Computed values

| compound | symmetry | system | functional | mean isomer shift δ with respect to metallic ruthenium [mm/s] |
|---|---|---|---|---|
| Y<sub>2</sub>Ru<sub>5</sub>GeB<sub>2</sub> | P4/mbm | 99Ru Mössbauer effect | r2SCAN meta-GGA | -0.32 |